First-principles data

Q: What does HSEsol give for KYSnS4 [P21/c]?
A: The unit-cell volume (56 atoms) is 1308 Å³ and the volume per atom is 23.35 Å³.

Q: What does DFT-PBEsol give for RbTi2CP [P4mm]?
A: The cell volume V is 113.0 Å³ and the number of atoms in the cell is 5.

Task: estimate the r²SCAN+D4 result for TaTe2 [R3m].
Answer: cell volume (hexagonal axes) 252.2 Å³ and number of formula units Z 3

Task: estimate the PBE+D3 result for MgO [Fm-3m].
Answer: cell volume (Z = 4) 75.92 Å³

Q: What does DFT-r2SCAN give for ScRhZn2 [Pmmn]?
A: The cell volume V (8 atoms) is 121.8 Å³.

Q: What does DFT-r2SCAN give for SrCaLaBiO6 [Pc]?
A: The conventional cell volume is 298.0 Å³ and the number of atoms in the cell is 20.

Task: estimate the mBEEF result for Ba2Cd4InSi3 [P-4m2].
Answer: unit cell volume (Z = 1) 253.6 Å³ and volume per atom 25.36 Å³

Task: estimate the optB86b-vdW result for WAl4 [Cm].
Answer: cell volume V 481.5 Å³ and number of atoms in the cell 30

Task: estimate the DFT-r2SCAN result for BaYO(BO3) [P-6m2].
Answer: unit cell volume 100.3 Å³ and number of formula units Z 1

Q: What does r²SCAN+U+rVV10 give for MgV2I6 [C2/m]?
A: The cell volume is 598.9 Å³, the number of atoms in the cell is 18 and the volume per atom is 33.27 Å³.

Task: estimate the DFT-r2SCAN result for Ra2TcF8 [C2/m].
Answer: unit cell volume 427.9 Å³ and number of formula units Z 2

Task: estimate the r²SCAN+U result for CsTlNi2Mo3O12 [P213].
Answer: volume of the conventional unit cell 1224 Å³ and number of atoms in the cell 76